With DFT (r2SCAN), we obtain for CrAg8 (space group I4/mmm) a ΔE$_{f}$ of 0.1 eV/atom.
With PET-MAD-S 1.6 (machine-learned potential), we obtain for the ordered Mg$_{0.5}$Cd$_{0.5}$S(010) surface (space group Cm, No. 8) (film 10.2 angstroms in thickness) a surface energy per unit area of 0.6 J/m².